Simulation summary

## LaPd2Ga3 (space group P6/mmm)
r2SCAN results
5d-projected electron count per La site in the occupied bands: 2.1
La 5d-band center vs. EF (occupied states): -2.39 eV
4f-projected electron count per La site in the occupied bands: 0.2
La 4f-band center vs. EF (occupied states): -2.01 eV
4d-projected electron count per Pd site in the occupied bands: 9.2
Pd 4d-band center vs. EF (occupied states): -3.38 eV

## CaAu2ZnAl2 (space group P-3m1)
r2SCAN results
5d-projected electron count per Au site in the occupied bands: 9.6
Au 5d-band center vs. EF (occupied states): -5.71 eV
3d-projected electron count per Zn site in the occupied bands: 10
Zn 3d-band center vs. EF (occupied states): -8.06 eV
3p-projected electron count per Al site in the occupied bands: 2.8
Al 3p-band center vs. EF (occupied states): -3.53 eV

## NiRh3 (space group P4/mmm)
r2SCAN results
3d-projected electron count per Ni site in the occupied bands: 8.7
Ni 3d-band center vs. EF (occupied states): -2.23 eV
4d-projected electron count per Rh site in the occupied bands: 8.2
Rh 4d-band center vs. EF (occupied states): -3.09 eV

## CaPt4Ga2Al (space group R-3m)
r2SCAN results
3p-projected electron count per Al site in the occupied bands: 2.1
Al 3p-band center vs. EF (occupied states): -5.24 eV

## ordered BaTe0.5Se0.5 (space group R3m)
r2SCAN+rVV10 results
5p-projected electron count per Ba site in the occupied bands: 6.0
mean energy of the filled barium 5p states measured from the valence band edge: -12.50 eV
5s-projected electron count per Te site in the occupied bands: 1.9
mean energy of the filled tellurium 5s states measured from the valence band edge: -9.19 eV
5p-projected electron count per Te site in the occupied bands: 5.4
mean energy of the filled tellurium 5p states measured from the valence band edge: -0.90 eV

## Bi2NiPdO6 (space group P21/c)
r2SCAN+U results
6s-projected electron count per Bi site in the occupied bands: 1.8
mean energy of the filled bismuth 6s states measured from the valence band edge: -8.62 eV
6p-projected electron count per Bi site in the occupied bands: 1.3
mean energy of the filled bismuth 6p states measured from the valence band edge: -4.12 eV
3d-projected electron count per Ni site in the occupied bands: 8.2
mean energy of the filled nickel 3d states measured from the valence band edge: -3.53 eV

## sternbergite (AgFe2S3)
r2SCAN results
4d-projected electron count per Ag site in the occupied bands: 9.8
mean energy of the filled silver 4d states measured from the valence band edge: -3.32 eV
3d-projected electron count per Fe site in the occupied bands: 6.3
mean energy of the filled iron 3d states measured from the valence band edge: -3.28 eV
3p-projected electron count per S site in the occupied bands: 4.9
mean energy of the filled sulfur 3p states measured from the valence band edge: -3.37 eV

## YBi(AsO4)2 (space group I-4m2)
r2SCAN results
4d-projected electron count per Y site in the occupied bands: 1.1
mean energy of the filled yttrium 4d states measured from the valence band edge: -3.52 eV
6s-projected electron count per Bi site in the occupied bands: 1.9
mean energy of the filled bismuth 6s states measured from the valence band edge: -7.57 eV
6p-projected electron count per Bi site in the occupied bands: 1.1
mean energy of the filled bismuth 6p states measured from the valence band edge: -4.44 eV